{"formula": "BaMgZn2In2", "sg": "P-3m1, no. 164", "xc": "r2SCAN", "ρ × λ (worst axis) [×10⁻¹⁶ Ω m²]": 21.5}
{"formula": "Ti4MnIn3", "sg": "P4/mmm, no. 123", "xc": "r2SCAN", "ρ × λ (worst axis) [×10⁻¹⁶ Ω m²]": 53.6}
{"formula": "Hf6PtIn2", "sg": "P-62m", "xc": "r2SCAN", "ρ × λ (worst axis) [×10⁻¹⁶ Ω m²]": 56.1}
{"formula": "Y4InCBi", "sg": "Cmcm", "xc": "r2SCAN", "ρ × λ (worst axis) [×10⁻¹⁶ Ω m²]": 170}
{"formula": "Ba2Pt5Cu5", "sg": "Pmmm, no. 47", "xc": "r2SCAN", "ρ × λ (worst axis) [×10⁻¹⁶ Ω m²]": 24.2}
{"formula": "Rh7Pt5", "sg": "C2/m, no. 12", "xc": "r2SCAN", "ρ × λ (worst axis) [×10⁻¹⁶ Ω m²]": 4.82}
{"formula": "La2ScGe2", "sg": "P4/mbm, no. 127", "xc": "r2SCAN", "ρ × λ (worst axis) [×10⁻¹⁶ Ω m²]": 52.0, "current spin polarisation P [%]": 17}
{"formula": "LaYIrGa", "sg": "Amm2, no. 38", "xc": "r2SCAN", "ρ × λ (worst axis) [×10⁻¹⁶ Ω m²]": 28.2}
{"formula": "Sc5Mg4Co2", "sg": "Pbam, no. 55", "xc": "r2SCAN", "ρ × λ (worst axis) [×10⁻¹⁶ Ω m²]": 78.3}
{"formula": "Ru7B3", "sg": "P63mc", "xc": "r2SCAN", "ρ × λ (worst axis) [×10⁻¹⁶ Ω m²]": 17.1}
{"formula": "BaScZn4", "sg": "P6/mmm, no. 191", "xc": "r2SCAN", "ρ × λ (worst axis) [×10⁻¹⁶ Ω m²]": 101}
{"formula": "Sc2MgH2", "sg": "I4/mmm, no. 139", "xc": "r2SCAN", "ρ × λ (worst axis) [×10⁻¹⁶ Ω m²]": 44.1}
{"formula": "CuInTe2", "sg": "R3m", "xc": "r2SCAN+rVV10", "ρ × λ (worst axis) [×10⁻¹⁶ Ω m²]": 324}
{"formula": "Sr2InBiP", "sg": "P21/m, no. 11", "xc": "r2SCAN+rVV10", "ρ × λ (worst axis) [×10⁻¹⁶ Ω m²]": 80.0}
{"formula": "Ca2NiPd3Ge4", "sg": "P-4m2", "xc": "r2SCAN", "ρ × λ (worst axis) [×10⁻¹⁶ Ω m²]": 36.3}
{"formula": "Ti4Nb2Zn3C3", "sg": "C2/c", "xc": "r2SCAN", "ρ × λ (worst axis) [×10⁻¹⁶ Ω m²]": 33.0}
{"formula": "LuNiAl2", "sg": "Cmcm, no. 63", "xc": "r2SCAN", "ρ × λ (worst axis) [×10⁻¹⁶ Ω m²]": 25.1}
{"formula": "CaRh3B2", "sg": "P6/mmm, no. 191", "xc": "r2SCAN", "ρ × λ (worst axis) [×10⁻¹⁶ Ω m²]": 27.7}
{"formula": "Zr2InAl2", "sg": "P4/mbm, no. 127", "xc": "r2SCAN", "ρ × λ (worst axis) [×10⁻¹⁶ Ω m²]": 29.5}
{"formula": "Pd8Te2Se", "sg": "C2/m, no. 12", "xc": "r2SCAN", "ρ × λ (worst axis) [×10⁻¹⁶ Ω m²]": 29.9}
{"formula": "LaY2S3", "sg": "P-3m1, no. 164", "xc": "r2SCAN", "ρ × λ (worst axis) [×10⁻¹⁶ Ω m²]": 13.0}
{"formula": "NbOsB", "sg": "Pbam, no. 55", "xc": "r2SCAN", "ρ × λ (worst axis) [×10⁻¹⁶ Ω m²]": 58.7}
{"formula": "Pd15AuSn4", "sg": "P4/mmm", "xc": "r2SCAN", "ρ × λ (worst axis) [×10⁻¹⁶ Ω m²]": 29.2}
{"formula": "YTi2Sn", "sg": "Cmcm, no. 63", "xc": "r2SCAN", "ρ × λ (worst axis) [×10⁻¹⁶ Ω m²]": 52.9, "current spin polarisation P [%]": 17}
{"formula": "LaRu2Ga2", "sg": "I4/mmm, no. 139", "xc": "r2SCAN", "ρ × λ (worst axis) [×10⁻¹⁶ Ω m²]": 18.4}
{"formula": "Ca2Ni4InAs3", "sg": "P-4m2, no. 115", "xc": "r2SCAN", "ρ × λ (worst axis) [×10⁻¹⁶ Ω m²]": 14.5}
{"formula": "Lu2CoAl3", "sg": "P63/mmc, no. 194", "xc": "r2SCAN", "ρ × λ (worst axis) [×10⁻¹⁶ Ω m²]": 29.4}
{"formula": "TiBi", "sg": "P63/mmc, no. 194", "xc": "r2SCAN", "ρ × λ (worst axis) [×10⁻¹⁶ Ω m²]": 54.2}
{"formula": "Y3MgAgAu2Al2", "sg": "Amm2, no. 38", "xc": "r2SCAN", "ρ × λ (worst axis) [×10⁻¹⁶ Ω m²]": 39.3}
{"formula": "ScCo4Al8", "sg": "I4/mmm, no. 139", "xc": "r2SCAN", "ρ × λ (worst axis) [×10⁻¹⁶ Ω m²]": 20.4}
{"formula": "Sc3AuGa2", "sg": "P4/mmm, no. 123", "xc": "r2SCAN", "ρ × λ (worst axis) [×10⁻¹⁶ Ω m²]": 29.2}
{"formula": "Ta4GaC2", "sg": "Cmcm, no. 63", "xc": "r2SCAN", "ρ × λ (worst axis) [×10⁻¹⁶ Ω m²]": 28.8}